Computed values

tetragonal Bi2MgO4 [P4_2/mbc] by r²SCAN + spin-orbit coupling → valence-band spin splitting Δv 0.00 meV, valence-band spin-splitting strength αv 0.00 eV Å, magnitude of the conduction-band spin splitting 0.00 meV, spin-splitting strength α in the conduction band 0.00 eV Å
hexagonal Lu5OSn3 [P6_3/mcm] by DFT-r2SCAN → Sn 5p PDOS per atom integrated over occupied states 3.1, occupied Sn 5p band center relative to the Fermi level -2.54 eV, O 2p PDOS per atom integrated over occupied states 4.9, occupied O 2p band center relative to the Fermi level -5.78 eV
triclinic C2H9N9O [P-1] by r²SCAN+rVV10 → minimum H–N interatomic distance 1.01 Å, minimum C–O interatomic distance 1.27 Å, dNN(N–N) 1.29 Å, minimum C–N interatomic distance 1.33 Å
tetragonal NiSi3Sr [I4mm] by DFT-PBEsol → calculated band gap 0.00 eV
monoclinic sodium stannate [C2/c], conduction electrons by r²SCAN + spin-orbit coupling → maximum PF/τ at 300 K 2.4 ×10¹⁰ W/(m K² s), maximum PF/τ at 600 K 6.8 ×10¹⁰ W/(m K² s), maximum PF/τ at 900 K 12 ×10¹⁰ W/(m K² s)
triclinic CaGa11Pd [P-1], V_Ga (q = 0) defect (7-fold site), 26-atom cell by v2-sregTM → near-Fermi-level density of states (DOS, window half-width ≈ 0.4 eV) 0.363 states/eV per atom
monoclinic K2NaSc3Se6 [Cm] by DFT-r2SCAN → mean electronic dielectric constant ε∞ 5.899, isotropically averaged refractive index n(λ → ∞) 2.429
tetragonal CuLa2Pt3Zn4 [P-4m2] by DFT-r2SCAN → density of states at the Fermi energy including spin-orbit interaction 0.52 per eV per atom, cohesive energy Ec including the spin-orbit interaction 4.01 eV atom⁻¹
monoclinic Mg3PtSn [C2/m] by DFT-r2SCAN → reflectance at a wavelength of 450 nm 61 %, reflectance at a wavelength of 550 nm 57 %, reflectance at a wavelength of 633 nm 57 %, reflectance at a wavelength of 650 nm 57 %
trigonal AuF6MgNa [P312] by DFT-HSE06 (remark: doubtful: the cells may be in different spin or electronic states, so their differences needn't come from the stated change) → lowest zone-center optical phonon frequency (negative if imaginary) -2241 cm⁻¹
tetragonal Mn8Rh [I4/mmm] by DFT-r2SCAN → mean atomic volume 14.2 Å^3/atom
rhombohedral MoS10W4 [R3m] by HSE06+D3(BJ) → calculated max. energy gap near EF 1.240 eV, calculated highest occupied to lowest unoccupied eigenvalue gap 1.240 eV
hexagonal BaO11V6 [P6_3/mmc] by PBE+D3 (remark: in the listed cell's axes, as a mean over any domains of the calculated P6_3mc structure) → elastic stiffness coefficient c11 345 GPa, elastic stiffness coefficient c12 152 GPa, elastic stiffness coefficient c13 123 GPa, elastic stiffness coefficient c33 226 GPa, elastic stiffness coefficient c44 87.7 GPa, elastic stiffness coefficient c66 96.2 GPa
orthorhombic AgBaLaSSe2 [Cmcm] by r²SCAN+rVV10 → C44 21.3 GPa, C55 28.4 GPa, C66 36.1 GPa
trigonal Ti2O(0001) contact to cubic ZrO2(110) by r²SCAN+rVV10 with HSE06 band edges (remark: this method failed a lab check: a barrier's change between two metals on one substrate) → n-type barrier height 0.58 eV, p-type barrier height 4.41 eV
tetragonal CdCeO8Pa2 [I-4m2] by r²SCAN shifted to the HSE06 gap → energy at which direct absorption first reaches 1 per micrometre 3.52 eV, calculated E_onset − Eg 0.16 eV, energy at which direct absorption first reaches 10 per micrometre 3.67 eV, linear absorption coefficient (direct transitions, 589 nm) 0.00 per μm, photovoltaic efficiency limit of a 0.5 μm film from direct optical transitions 1.2 %